DFT results

Crystal & Symmetry & Functional & Unit cell volume (18 atoms) [Å³] \\
\hline
CuAuTa$_{2}$Se$_{5}$ & #10 & r2SCAN+rVV10 & 412.7 \\